Task: estimate the HSE result for interstitial Ni in Ca4NiO6 [R-3c] (remark: further charges may be stable).
Answer: transition level ε(+1/+2) measured from the VBM 1.12 eV, transition level ε(+1/+2) measured down from the CBM 1.92 eV, transition level ε(0/+1) measured from the VBM 1.92 eV and transition level ε(0/+1) measured down from the CBM 1.12 eV

Q: What does r2SCAN with HSE06 band edges give for a N-on-O substitution in SrSnTeO6 [P312]?
A: The transition level ε(0/+1) measured from the VBM is 1.22 eV, the transition level ε(0/+1) measured down from the CBM is 3.38 eV, the transition level ε(-1/0) measured from the VBM is 3.03 eV and the transition level ε(-1/0) measured down from the CBM is 1.56 eV.

Q: What does HSE give for a vacancy on the Si sublattice in Zn2Si2SbAs3 [C2] (remark: further charges may be stable)?
A: The transition level ε(-3/-2) measured from the VBM is 1.32 eV and the transition level ε(-3/-2) measured down from the CBM is 0.06 eV.

Task: estimate the DD-RSH-CAM result for a vacancy on the Cu sublattice in Ca3Cu2Zn2As4 [P-3m1].
Answer: transition level ε(-1/0) measured from the VBM 0.00 eV and transition level ε(-1/0) measured down from the CBM 0.77 eV

Q: What does DD-RSH-CAM give for a vacancy on the O sublattice in lanthanum zirconate [C2/m] (2c (0, 0, 0.5))?
A: The transition level ε(-2/-1) measured from the VBM is 6.71 eV and the transition level ε(-2/-1) measured down from the CBM is 0.49 eV.

Task: estimate the DD-RSH-CAM result for a Li-on-Zn substitution in CdZnS2 [Pna21] (remark: further charges may be stable).
Answer: transition level ε(+1/+2) measured from the VBM 0.21 eV, transition level ε(+1/+2) measured down from the CBM 3.12 eV, transition level ε(-1/+1) measured from the VBM 0.56 eV and transition level ε(-1/+1) measured down from the CBM 2.77 eV

Q: What does r2SCAN with HSE06 band edges give for Li on Zn's site in Hg2CdZnS4 [I-42m]?
A: The transition level ε(-1/+1) measured from the VBM is 0.31 eV and the transition level ε(-1/+1) measured down from the CBM is 1.06 eV.

Task: estimate the r2SCAN with HSE06 band edges result for a Ge-on-Hf antisite defect in Hf3GeO8 [I-42m] (Wyckoff 4d, x = 0, y = 0.5, z = 0.25) (remark: further charges may be stable).
Answer: transition level ε(-2/0) measured from the VBM 4.49 eV and transition level ε(-2/0) measured down from the CBM 1.90 eV

Q: What does r2SCAN with HSE06 band edges give for an Au self-interstitial in Ba4AgAuO6 [Cmcm] (remark: further charges may be stable)?
A: The transition level ε(0/+1) measured from the VBM is 2.08 eV, the transition level ε(0/+1) measured down from the CBM is 0.98 eV and the transition level ε(-1/0) measured from the VBM is 2.24 eV.

Q: What does r2SCAN+rVV10 with HSE06 band edges give for Mn on Sb's site in Sb2S3 [C2/m] (site 4i at 0.25 0 0.68)?
A: The transition level ε(0/+1) measured from the VBM is 0.24 eV, the transition level ε(0/+1) measured down from the CBM is 1.53 eV, the transition level ε(-1/0) measured from the VBM is 0.57 eV, the transition level ε(-1/0) measured down from the CBM is 1.20 eV, the transition level ε(-2/-1) measured from the VBM is 1.51 eV and the transition level ε(-2/-1) measured down from the CBM is 0.26 eV.

Q: What does r2SCAN with HSE06 band edges give for interstitial H in BiBO3 [P21/c]?
A: The transition level ε(-1/+1) measured from the VBM is 2.74 eV and the transition level ε(-1/+1) measured down from the CBM is 1.69 eV.

Task: estimate the HSE result for Zn on In's site in zinc-blende InSb [F-43m].
Answer: transition level ε(-1/0) measured from the VBM 0.02 eV and transition level ε(-1/0) measured down from the CBM 0.35 eV
Experiment gives InSb (F-43m) a defect level above the valence band of 8 meV, or 0.008 eV (for Zn, acceptor).

Task: estimate the r2SCAN with HSE06 band edges result for interstitial H in double perovskite Ba2TmNbO6 (remark: 4f levels left out).
Answer: transition level ε(-1/+1) measured from the VBM 3.87 eV

Task: estimate the HSE result for P on N's site in SrSi6N8 [Imm2] (site 4c at 0.21 0 0.56).
Answer: transition level ε(+1/+2) measured from the VBM 0.31 eV, transition level ε(+1/+2) measured down from the CBM 4.15 eV, transition level ε(0/+1) measured from the VBM 0.97 eV and transition level ε(0/+1) measured down from the CBM 3.48 eV

Task: estimate the HSE result for P on Ge's site next to a vacancy of Si in zinc-blende SiGe [F-43m] (an ordered alloy).
Answer: transition level ε(0/+1) measured from the VBM 0.11 eV, transition level ε(0/+1) measured down from the CBM 0.98 eV, transition level ε(-1/0) measured from the VBM 0.46 eV, transition level ε(-1/0) measured down from the CBM 0.63 eV, transition level ε(-2/-1) measured from the VBM 0.84 eV and transition level ε(-2/-1) measured down from the CBM 0.25 eV

Task: estimate the r²SCAN result for a Zn-on-Ga substitution paired with a vacancy on the Ga sublattice in ZB gallium(III) arsenide (remark: the host may rearrange around Zn_Ga–v_Ga(-1); Zn_Ga–v_Ga can rearrange into a lower defect).
Answer: transition level ε(-2/-1) measured from the VBM 0.27 eV

Q: What does DD-RSH-CAM give for an Y self-interstitial in yttrium trifluoride [P63/m]?
A: The transition level ε(+2/+3) measured from the VBM is 10.64 eV, the transition level ε(+2/+3) measured down from the CBM is 3.65 eV, the transition level ε(0/+2) measured from the VBM is 11.03 eV, the transition level ε(0/+2) measured down from the CBM is 3.25 eV, the transition level ε(-3/-2) measured from the VBM is 12.33 eV and the transition level ε(-3/-2) measured down from the CBM is 1.96 eV.

Q: What does r2SCAN with HSE06 band edges give for N on O's site in La2O2Se [P-3m1]?
A: The transition level ε(-1/0) measured from the VBM is 0.82 eV and the transition level ε(-1/0) measured down from the CBM is 2.56 eV.

Task: estimate the DD-RSH-CAM result for a C-on-O substitution in La3ONS2 [C2/m] (remark: further charges may be stable).
Answer: transition level ε(+2/+4) measured from the VBM 2.17 eV, transition level ε(+2/+4) measured down from the CBM 1.24 eV, transition level ε(+1/+2) measured from the VBM 2.62 eV, transition level ε(+1/+2) measured down from the CBM 0.80 eV, transition level ε(-2/+1) measured from the VBM 2.75 eV and transition level ε(-2/+1) measured down from the CBM 0.66 eV

Task: estimate the DD-RSH-CAM result for a vacancy on the Zn sublattice in Sr2ZnPdO5 [Cmc21].
Answer: transition level ε(+1/+2) measured from the VBM 0.75 eV, transition level ε(+1/+2) measured down from the CBM 2.19 eV, transition level ε(0/+1) measured from the VBM 1.12 eV, transition level ε(0/+1) measured down from the CBM 1.82 eV, transition level ε(-1/0) measured from the VBM 1.59 eV and transition level ε(-1/0) measured down from the CBM 1.36 eV

Task: estimate the r2SCAN with HSE06 band edges result for Si vacancy in Ho2Si4CN6 [P21/c] (site 4e at 0.18 0.23 0.66) (remark: further charges may be stable; 4f levels left out).
Answer: transition level ε(+2/+4) measured from the VBM 0.62 eV, transition level ε(+2/+4) measured down from the CBM 3.80 eV, transition level ε(-3/+2) measured from the VBM 2.34 eV, transition level ε(-3/+2) measured down from the CBM 2.08 eV, transition level ε(-4/-3) measured from the VBM 2.53 eV and transition level ε(-4/-3) measured down from the CBM 1.90 eV

Q: What does r2SCAN+rVV10 with HSE06 band edges give for interstitial H in CuMgInTe3 [Cm]?
A: The transition level ε(-1/+1) measured from the VBM is 0.64 eV and the transition level ε(-1/+1) measured down from the CBM is 0.78 eV.

Q: What does HSE give for a N-on-Te antisite defect in Li8N2Te [I41md]?
A: The transition level ε(0/+1) measured from the VBM is 0.03 eV, the transition level ε(0/+1) measured down from the CBM is 3.36 eV, the transition level ε(-1/0) measured from the VBM is 0.93 eV and the transition level ε(-1/0) measured down from the CBM is 2.46 eV.

Task: estimate the r2SCAN+rVV10 with HSE06 band edges result for a Co-on-Sr substitution in BaSr2As2 [P-3m1].
Answer: transition level ε(0/+1) measured from the VBM 0.59 eV, transition level ε(0/+1) measured down from the CBM 1.43 eV, transition level ε(-1/0) measured from the VBM 1.33 eV and transition level ε(-1/0) measured down from the CBM 0.69 eV